Simulation summary

crystal  space group  method  remark  magnetic moment per formula unit [μB]
B2 CaO  -  DFT (r2SCAN)  -  0.00
Mn7SiO12  I41/acd  vdW-DF2  in its own antiferromagnetic order  0.00